Calculated properties

We ran LAK on TaCrC2 in R-3m, rhombohedral (remark: another spin order may be lower) and found that its net magnetic moment is 2.2 μB/formula unit.